At the r²SCAN+rVV10 level, Ti-La-Nb-O glass (cation ratio Ti:La:Nb = 79:13:8) (remark: a learned potential made the glass) shows a harmonic specific heat at 100 K of 0.217 J/(g K), a harmonic specific heat at 150 K of 0.345 J/(g K), a harmonic specific heat at 200 K of 0.447 J/(g K), a harmonic specific heat at 250 K of 0.523 J/(g K), a harmonic specific heat at room temperature of 0.579 J/(g K) and a harmonic specific heat at 400 K of 0.651 J/(g K).
According to LDA, orthorhombic SnCsH (Ama2) (under +2.25% shear between [010] and [100]) has an energy difference ΔE with respect to the unstrained lattice of 0.125 meV per atom and a shear stress of 0.059 GPa.
According to r2SCAN, orthorhombic Al₅Fe₆Mn (Cmmm) has a percent a-axis strain at 1% volumetric strain of 0.55, a Δb/b (%) per 1% ΔV/V of 0.56 and a percent change in lattice parameter c per 1% change in volume of -0.11.
At the r²SCAN+rVV10 with HSE06 band edges level, cubic TiRu(100)/proustite Ag₃AsS₃(112̄0) (remark: this method failed a lab check: a barrier's change between two metals on one substrate) shows an Ec − EF at the interface of 1.47 eV and an EF − Ev at the interface of 0.309 eV.
At the r²SCAN + SOC level, holes in Sr2SnSbP (P21/m) (remark: The undoped crystal's own electrons and holes change the coefficient by 10 μV/K or more up to 10¹⁸ per cm³ at 600 K and up to 10¹⁹ at 900 K, and the second set's often at heavier doping and lower temperature too. Those values, of which some even have their sign reversed, hang on the gap, and on giving electrons and holes the same relaxation time. r2SCAN usually makes a gap too narrow. HSE06 gives these bands a gap of 0.83 eV) shows a max. power factor/τ (T = 300 K) of 9.0 ×10¹⁰ W/(m K² s), a max. power factor/τ (T = 600 K) of 16 ×10¹⁰ W/(m K² s) and a max. power factor/τ (T = 900 K) of 20 ×10¹⁰ W/(m K² s).
According to HSE06 + SOC, holes in CsCeCuS3 (Cmcm) has a (S²σ/τ)_max at room temperature subject to abs(S) ≥ 100 μV/K of 5.9 ×10¹⁰ W/(m K² s).
According to r²SCAN+rVV10, orthorhombic CdYb₂Sb₂ (Cmc2₁) has an opaque-surface solar absorptance α_sol of 61 %, a daylight transmittance of a 10 nm film of 39 %, a hyperbolic window width of 0.00 eV and a mean imaginary part of the interband dielectric function from 800 to 2500 nm of 11.
According to r2SCAN, hexagonal InZr₃Sc₃ (P6₃/m) has a n(Sc 3d) per atom summed over filled states of 1.8, an occupied Sc 3d band center relative to the Fermi level of -1.11 eV, a n(Zr 4d) per atom summed over filled states of 3.1, an occupied Zr 4d band center relative to the Fermi level of -1.33 eV, a n(In 5s) per atom summed over filled states of 1.2 and an occupied In 5s band center relative to the Fermi level of -6.01 eV.
According to r2SCAN, monoclinic ZnSc₆P₂S₃ (C2/m) has a Sc-3d N(EF) per eV per Sc atom of 0.52, a Zn-3d N(EF) per eV per Zn atom of 0.007, a P-3p N(EF) per eV per P atom of 0.074 and a S-3p N(EF) per eV per S atom of 0.066.
At the HSE06 level, CTA (CsTiO₅As) shows a calculated Eg of 4.73 eV.
According to r2SCAN, BSc3Al3Sb7 (R3m) has a crystal density of 4.209 g/cc, a mean nearest-neighbor separation of 2.655 Å, a lattice parameter a of 4.331 Å, a lattice parameter c of 78.61 Å and an average distance from the Sc site to its 4 nearest neighbors of 2.824 Å.
At the HSE06 level, monoclinic TiAgTeO₆ (C2/c) shows a calculated min. direct gap of 2.03 eV and a calculated Eg^SOC of 1.89 eV.
At the HSE06 level, monoclinic MgV₂O₆ (magnesium metavanadate) (C2/m) (-3.6% axial strain in the [100] direction) (remark: doubtful: a label or description may not fit the structure that was computed) shows a calculated Eg of 4.29 eV.
At the r2SCAN level, triclinic CaAgS₂O₈ (P1̄) shows a mean atomic spin moment of silver including its induced spin density of 1 μ_B.
At the r²SCAN+rVV10 level, Ba2GaSb2 (Ibam) shows a bulk modulus K of 35 GPa.
According to r²SCAN+rVV10, the (10-10) surface of Mg5Te4Se (P3m1) (ending in Mg5Te3Se2 over Mg5Te5, from the bulk band edges) has a CBM depth below vacuum of 3.47 eV.
At the r²SCAN+rVV10 level, triclinic C₁₈H₁₆CuNa₂O₁₆ (P1̄) shows a valence band effective density of states Nv at room temperature of 3.8e+20 per cm³, a ΔE to next VB (same spin) of 0.45 eV and a ΔE to VB top of opposite spin of 0.43 eV.
According to r²SCAN+rVV10, YScSe3 (C2/m) has a ΔE_hull of 25 meV per atom, a cohesive energy of 5.39 eV/atom and a crystal density of 4.76 g/cc.
According to GW (G0W0@PBEsol), hexagonal Cs₃AuO (cesium auride oxide) (P6₃/mmc) has a calculated Eg of 2.32 eV.
According to r2SCAN, rhombohedral Pa₂CeO₇ (R3̄m) has a density of states effective mass for electrons of 19 m_0, an effective DOS Nc (T = 300 K) of 2.1e+21 per cm³, an E_CB2 − E_CB1 of 0.00 eV, a hole effective mass mp* of 4.4 m_0, a density-of-states mass md* for holes of 15 m_0 and a valence band effective density of states Nv at room temperature of 1.5e+21 per cm³.
At the r2SCAN level, monoclinic Ga₂Au₇Sr₂ (C2/m) shows a mean atoms-in-molecules (AIM) basin volume for Sr of 18.8 Å^3, a mean atoms-in-molecules (AIM) basin volume for Au of 24.3 Å^3 and a mean atoms-in-molecules (AIM) basin volume for Ga of 16.8 Å^3.
According to r²SCAN+rVV10, tetragonal GeO₂(110) with a cubic NiAl(110) overlayer has a closest atomic contact across the interface of 1.84 Å and an interface dipole of -1.24 eV.
According to r²SCAN+rVV10, monoclinic PaNa₃Cl₇ (Cm) has a saturation magnetic polarisation Js of 0.041 T.
According to r2SCAN, a (112)-oriented tetragonal Rh₃RuLa₂P₄ surface (P4̄m2) (terminated by Rh over P) has a work function of 3.87 eV.
According to r²SCAN+rVV10, cubic Si(110) with a cubic GaAs(110) overlayer, fit 3 has an ideal work of separation of 1.85 J m⁻², a minimum atom–atom separation across the interface of 2.39 Å and an interface dipole of -0.34 eV.
According to r²SCAN+U, a (112)-oriented inverse spinel manganese gallate surface (P4₁22) has a specific surface energy of 1.38 J m⁻².
At the r2SCAN level, Hf2Nb3Si4 (P21/c) shows a shortest Si–Si distance of 2.41 Å, a Nb–Si nearest-neighbor distance of 2.54 Å and a Hf–Si nearest-neighbor distance of 2.72 Å.
At the r²SCAN + SOC level, tetragonal Bi₂Ba₄O (I4mm) (remark: The undoped crystal's own electrons and holes change the coefficient by 10 μV/K or more up to 10¹⁸ per cm³ at 600 K and up to 10¹⁹ at 900 K, and the second set's often at heavier doping and lower temperature too. Those values hang on the gap, and on giving electrons and holes the same relaxation time. r2SCAN usually makes a gap too narrow. HSE06 gives these bands a gap of 0.49 eV) shows an intrinsic a-axis thermopower at room temperature of 100 μV K⁻¹, an intrinsic a-axis thermopower at 600 K of 69 μV K⁻¹, an intrinsic a-axis thermopower at 900 K of 49 μV K⁻¹, an intrinsic c-axis thermopower at room temperature of -330 μV K⁻¹, an intrinsic c-axis thermopower at 600 K of -284 μV K⁻¹ and an intrinsic c-axis thermopower at 900 K of -248 μV K⁻¹.
At the r²SCAN + SOC level, L21 AlMnRh₂ shows a Rh orbital magnetic moment (spin quantization axis along [1 1 1̄]) of -0.005 μ_B and a Rh orbital magnetic moment (spin quantization axis along [1 1̄ 0]) of 0.002 μ_B.
At the r²SCAN+rVV10 level, tetragonal BaLi₂CsCl₅ (P4/mmm) shows a mean Bader charge on cesium atoms of 0.87 e, a mean Bader charge on lithium atoms of 0.91 e, a mean Bader charge on barium atoms of 1.60 e and a mean Bader charge on chlorine atoms of -0.86 e.
According to r2SCAN, Ba2PdPtZn6 (Fm-3m) has an intraband plasma frequency of 2.81 eV, an rms electron group velocity at EF of 4.29 ×10⁵ m/s and an interconnect figure of merit ρλ of 32.2 ×10⁻¹⁶ Ω m².
According to HSE06 + SOC, monoclinic Ba₂GeTe₂Se₂ (P2₁/m) has an intrinsic conductivity per unit relaxation time (σ/τ) at T = 900 K of 0.00099 ×10¹⁸ per Ω m s.